| Compound | Symmetry | System | Theory | Remark | Result | expt. |
|---|---|---|---|---|---|---|
| La6Rh2O | P21/c | - | r²SCAN | - | nearest neighbours (La–O) 2.53 Å; nearest neighbours (La–Rh) 2.73 Å | - |
| Cd1 Hg1 Se1 Te1 (11-20) surface | R3m, No. 160 | 4.5 Å thick layer | LDA | - | calculated band gap 1.6 eV | - |
| platinum digermanide | Fm-3m, No. 225 | - | rev-vdW-DF2 | - | lowest optical phonon at the zone centre (negative if imaginary) 151.8 cm⁻¹ | - |
| Zn2SiO4-V | Imma | - | r2SCAN shifted to the HSE06 gap | - | refractive index at long wavelengths 1.83; electronic permittivity 3.33; refractive index at 589 nm 1.85; birefringence at long wavelengths 0.017; birefringence at 589 nm 0.019; Abbe number 56 | refractive index = 1.77 (beta (modified spinel), at 589 nm, greatest principal value); Zn2SiO4 (β): size of the birefringence = 0.009 (at 589 nm) |
| Ca3 Mn1 N8 Ta3 | R-3m, No. 166 | - | r²SCAN | - | resistivity times mean free path along worst axis 64.0 ×10⁻¹⁶ Ω m² | - |
| Se1 Si1 Y2 | I4$_1$/amd, No. 141 | - | HSE06 | - | calculated band gap 0.0 eV | - |
| Mo1 Ni4 Pt4 | I4/mmm, No. 139 | - | r²SCAN | - | log moment slope with log volume 4.06; hydrostatic bulk modulus 234 GPa | - |
| Ag3Mg2(PO4)3 | C2/c | - | r²SCAN | - | volume 11 Å³/atom | - |
| P1 Ru1 Ti1 | Pnma, No. 62 | - | r²SCAN | - | plasma frequency 2.68 eV; rms Fermi velocity 2.25 ×10⁵ m/s; resistivity times mean free path 16.6 ×10⁻¹⁶ Ω m²; lowest plasma frequency 2.37 eV; highest plasma frequency 3.02 eV; resistivity times mean free path along best axis 13.7 ×10⁻¹⁶ Ω m² | - |
| Fe1 La2 Li1 O6 | R-3, No. 148 | - | r2SCAN + SOC | - | magnetic anisotropy constant 0.040 MJ/m³; magnetic anisotropy energy 0.028 meV per magnetic atom | - |
| monolayer MgI$_2$ stacked on monolayer BiITe | - | - | r2SCAN+rVV10 with HSE06 band edges | this method failed a lab check: barrier for holes | hole barrier from the lower sheet into the upper 1.01 eV | - |
| zinc telluride | - | point defect Tb$_{Zn}$, in the growth environment that most promotes this defect | r2SCAN+rVV10 with HSE06 band edges | - | formation energy with Fermi level at valence band top (charge +1) 0.65 eV; formation energy with Fermi level at valence band top (charge -1) 4.71 eV; formation energy with Fermi level at valence band top (charge -2) 7.52 eV; formation energy with Fermi level at valence band top (charge -3) 10.02 eV | - |
| YZn2Ga2 | I4/mmm | - | r²SCAN | metallic, and in good metals electrons carry most of the heat | electronic thermal conductivity by Wiedemann Franz at 300 K (PBEsol) 51 W/(m K); bulk over shear modulus 1.94; longitudinal sound speed 4.68 km/s; transverse sound speed 2.58 km/s; mean sound speed 2.88 km/s; Debye temperature 327 K; minimum lattice thermal conductivity 0.80 W/(m K) | - |
| Ba1 O3 Sr2 | P-3m1, No. 164 | - | r²SCAN | - | electron Frohlich coupling 2.82; electron polaron binding 159 meV; electron polaron mass 1.0 m_e; mean longitudinal polar phonon 54 meV | - |
| As1 Hg2 O7 V1 | Cm, No. 8 | - | r²SCAN | - | r2SCAN gap without the coupling 1.96 eV | - |
| La1 Se4 Y2 | Cmcm, No. 63 | - | r2SCAN+rVV10 | - | bulk modulus 68 GPa | - |